| Crystal | Symmetry | Theory | Cell volume V (14 atoms) [Å³] |
|---|---|---|---|
| MgGa2Te4 | I-4 | r²SCAN+rVV10 | 446.5 |